Calculated properties

[r2SCAN meta-GGA] Y6Fe2Ga [Immm]: energy above hull = 67 meV/atom, cohesive energy = 4.22 eV/atom, states at Fermi level = 0.70 per eV per atom, unenhanced Sommerfeld coefficient = 14.76 mJ/(mol K²), density = 5.17 g/cm³
[r2SCAN meta-GGA] tetragonal Al5IrHf [No. 123]: energy above hull = 29 meV/atom, cohesive energy = 5.12 eV/atom, states at Fermi level = 0.32 per eV per atom, unenhanced Sommerfeld coefficient = 5.32 mJ/(mol K²), density = 7.14 g/cm³, formation energy with spin-orbit coupling = -0.618 eV/atom
[r2SCAN meta-GGA] tetragonal AlCuAg2S4 [No. 82]: energy above hull = 86 meV/atom, cohesive energy = 3.60 eV/atom, states at Fermi level = 0.87 per eV per atom, unenhanced Sommerfeld coefficient = 16.48 mJ/(mol K²), density = 4.39 g/cm³
[r2SCAN meta-GGA] Zr6Ru5Pd [Immm]: energy above hull = 39 meV/atom, cohesive energy = 6.48 eV/atom, states at Fermi level = 0.66 per eV per atom, unenhanced Sommerfeld coefficient = 18.7 mJ/(mol K²), density = 9.16 g/cm³
[r2SCAN+rVV10] orthorhombic Ag2SbSiTe4 [No. 42]: energy above hull = 142 meV/atom, cohesive energy = 2.97 eV/atom, states at Fermi level = 0.19 per eV per atom, unenhanced Sommerfeld coefficient = 3.68 mJ/(mol K²), density = 5.75 g/cm³, formation energy with spin-orbit coupling = 0.031 eV/atom
[r2SCAN meta-GGA] orthorhombic GaPtLu [No. 62]: energy above hull = 0.0 meV/atom, cohesive energy = 5.47 eV/atom, states at Fermi level = 0.44 per eV per atom, unenhanced Sommerfeld coefficient = 3.12 mJ/(mol K²), density = 13.13 g/cm³, formation energy with spin-orbit coupling = -1.179 eV/atom
[r2SCAN meta-GGA] tetragonal GaIr2Fe4Si [No. 115]: energy above hull = 22 meV/atom, cohesive energy = 5.37 eV/atom, states at Fermi level = 0.52 per eV per atom, unenhanced Sommerfeld coefficient = 9.76 mJ/(mol K²), density = 11.65 g/cm³, formation energy with spin-orbit coupling = -0.311 eV/atom
[r2SCAN meta-GGA] cubic PdMgLa4 [No. 216]: energy above hull = 0.0 meV/atom, cohesive energy = 3.94 eV/atom, states at Fermi level = 1.01 per eV per atom, unenhanced Sommerfeld coefficient = 14.34 mJ/(mol K²), density = 5.93 g/cm³
[r2SCAN+rVV10] Rb4NpSe5 [I4]: energy above hull = 144 meV/atom, cohesive energy = 3.44 eV/atom, states at Fermi level = 0.56 per eV per atom, unenhanced Sommerfeld coefficient = 13.3 mJ/(mol K²), density = 4.50 g/cm³, formation energy with spin-orbit coupling = -1.276 eV/atom
[r2SCAN meta-GGA] tetragonal InCu2Dy2 [No. 127]: energy above hull = 0.0 meV/atom, states at Fermi level = 0.74 per eV per atom, unenhanced Sommerfeld coefficient = 8.75 mJ/(mol K²), density = 9.08 g/cm³
[r2SCAN meta-GGA] tetragonal ZnNi9Cr2 [No. 123]: energy above hull = 16 meV/atom, cohesive energy = 4.22 eV/atom, states at Fermi level = 1.06 per eV per atom, unenhanced Sommerfeld coefficient = 30.0 mJ/(mol K²), density = 8.80 g/cm³
[r2SCAN meta-GGA] Pu2C3-type Y2C3: energy above hull = 70 meV/atom, cohesive energy = 6.61 eV/atom, states at Fermi level = 0.24 per eV per atom, unenhanced Sommerfeld coefficient = 2.85 mJ/(mol K²), density = 5.07 g/cm³; vs experiment: Sommerfeld coefficient 6.3 mJ/(mol K²) (Pu2C3 type), density 5.09 g/cm³ (Pu2C3 type, X-ray density; prepared at 70 kbar, 1300 C, X-ray diffraction)
[r2SCAN meta-GGA] orthorhombic PtIr2Rh [No. 25]: energy above hull = 26 meV/atom, cohesive energy = 6.34 eV/atom, states at Fermi level = 0.99 per eV per atom, unenhanced Sommerfeld coefficient = 9.32 mJ/(mol K²), density = 19.77 g/cm³, formation energy with spin-orbit coupling = -0.005 eV/atom
[r2SCAN meta-GGA] tetragonal Ir2WTi3 [No. 123]: energy above hull = 57 meV/atom, cohesive energy = 6.72 eV/atom, states at Fermi level = 0.59 per eV per atom, unenhanced Sommerfeld coefficient = 8.40 mJ/(mol K²), density = 13 g/cm³, formation energy with spin-orbit coupling = -0.670 eV/atom
[r2SCAN meta-GGA] tetragonal Al4CuPt [No. 123]: energy above hull = 4 meV/atom, cohesive energy = 4.58 eV/atom, states at Fermi level = 0.35 per eV per atom, unenhanced Sommerfeld coefficient = 4.86 mJ/(mol K²), density = 6.15 g/cm³, formation energy with spin-orbit coupling = -0.584 eV/atom
[r2SCAN meta-GGA] orthorhombic In9Ag2Eu3 [No. 71]: energy above hull = 0.0 meV/atom, cohesive energy = 2.87 eV/atom, states at Fermi level = 0.29 per eV per atom, unenhanced Sommerfeld coefficient = 9.7 mJ/(mol K²), density = 7.93 g/cm³
[r2SCAN meta-GGA] cubic Fe2V3N [No. 213]: energy above hull = 139 meV/atom, cohesive energy = 5.16 eV/atom, states at Fermi level = 0.59 per eV per atom, unenhanced Sommerfeld coefficient = 8.40 mJ/(mol K²), density = 6.90 g/cm³
[r2SCAN meta-GGA] orthorhombic FeZrSc2 [No. 63]: energy above hull = 96 meV/atom, cohesive energy = 4.59 eV/atom, states at Fermi level = 0.75 per eV per atom, unenhanced Sommerfeld coefficient = 7.08 mJ/(mol K²), density = 4.79 g/cm³
[r2SCAN meta-GGA] Zr2Ir2Ga [Immm]: energy above hull = 72 meV/atom, cohesive energy = 6.57 eV/atom, states at Fermi level = 0.72 per eV per atom, unenhanced Sommerfeld coefficient = 8.45 mJ/(mol K²), density = 11.72 g/cm³, formation energy with spin-orbit coupling = -0.873 eV/atom
[r2SCAN meta-GGA] tetragonal Mg2SrGe2 [No. 139]: energy above hull = 0.0 meV/atom, cohesive energy = 3.12 eV/atom, states at Fermi level = 0.23 per eV per atom, unenhanced Sommerfeld coefficient = 2.70 mJ/(mol K²), density = 4.00 g/cm³
[r2SCAN meta-GGA] NaSrFe4As4 [Cmmm]: energy above hull = 1 meV/atom, cohesive energy = 3.77 eV/atom, states at Fermi level = 0.45 per eV per atom, unenhanced Sommerfeld coefficient = 10.6 mJ/(mol K²), density = 5.36 g/cm³
[r2SCAN meta-GGA] tetragonal PdCrHf2 [No. 123]: energy above hull = 97 meV/atom, cohesive energy = 5.37 eV/atom, states at Fermi level = 0.67 per eV per atom, unenhanced Sommerfeld coefficient = 6.28 mJ/(mol K²), density = 12.32 g/cm³, formation energy with spin-orbit coupling = -0.294 eV/atom
[r2SCAN meta-GGA] monoclinic Ga2Au4Mg3 [No. 12]: energy above hull = 33 meV/atom, cohesive energy = 3.17 eV/atom, states at Fermi level = 0.27 per eV per atom, unenhanced Sommerfeld coefficient = 5.67 mJ/(mol K²), density = 10.22 g/cm³, formation energy with spin-orbit coupling = -0.461 eV/atom
[r2SCAN meta-GGA] tetragonal Pd2BaGe2 [No. 139]: energy above hull = 29 meV/atom, cohesive energy = 4.29 eV/atom, states at Fermi level = 0.55 per eV per atom, unenhanced Sommerfeld coefficient = 6.45 mJ/(mol K²), density = 7.39 g/cm³
[r2SCAN meta-GGA] monoclinic Ti5MgO10 [No. 11]: energy above hull = 0.0 meV/atom, cohesive energy = 6.61 eV/atom, states at Fermi level = 0.16 per eV per atom, unenhanced Sommerfeld coefficient = 6.1 mJ/(mol K²), density = 3.83 g/cm³
[r2SCAN+rVV10] InGa5As4 [R3m]: energy above hull = 61 meV/atom, cohesive energy = 3.30 eV/atom, states at Fermi level = 0.08 per eV per atom, unenhanced Sommerfeld coefficient = 1.8 mJ/(mol K²), density = 5.37 g/cm³
[r2SCAN+rVV10] monoclinic Bi2In3Ba [No. 12]: energy above hull = 91 meV/atom, cohesive energy = 2.90 eV/atom, states at Fermi level = 0.49 per eV per atom, unenhanced Sommerfeld coefficient = 6.84 mJ/(mol K²), density = 7.71 g/cm³, formation energy with spin-orbit coupling = -0.365 eV/atom
[r2SCAN meta-GGA] monoclinic Pd3CaAs2 [No. 12]: energy above hull = 0.0 meV/atom, cohesive energy = 4.13 eV/atom, states at Fermi level = 0.40 per eV per atom, unenhanced Sommerfeld coefficient = 5.64 mJ/(mol K²), density = 7.83 g/cm³
[r2SCAN+rVV10] orthorhombic CdAmCsPo3 [No. 63]: energy above hull = 0.0 meV/atom, cohesive energy = 2.96 eV/atom, states at Fermi level = 0.43 per eV per atom, unenhanced Sommerfeld coefficient = 6.12 mJ/(mol K²), density = 7.73 g/cm³, formation energy with spin-orbit coupling = -0.898 eV/atom
[r2SCAN meta-GGA] orthorhombic CoDySi [No. 62]: energy above hull = 42 meV/atom, states at Fermi level = 0.65 per eV per atom, unenhanced Sommerfeld coefficient = 4.56 mJ/(mol K²), density = 8.37 g/cm³, net moment without 4f moments = 0.00 μB per formula unit
[r2SCAN meta-GGA] orthorhombic Rh6Mn5As [No. 71]: energy above hull = 0.0 meV/atom, cohesive energy = 4.79 eV/atom, states at Fermi level = 0.51 per eV per atom, unenhanced Sommerfeld coefficient = 14.3 mJ/(mol K²), density = 9.60 g/cm³
[r2SCAN+rVV10] monoclinic BiLa4Sb2As [No. 10]: energy above hull = 26 meV/atom, cohesive energy = 5.03 eV/atom, states at Fermi level = 0.06 per eV per atom, unenhanced Sommerfeld coefficient = 1.20 mJ/(mol K²), density = 6.64 g/cm³, formation energy with spin-orbit coupling = -1.522 eV/atom